First-principles data

[r²SCAN+rVV10] Ba5PtSe4 [I4/mmm]: mean Bader basin volume (Ba) = 28.1 Å³, mean Bader basin volume (Pt) = 42.0 Å³, mean Bader basin volume (Se) = 42.6 Å³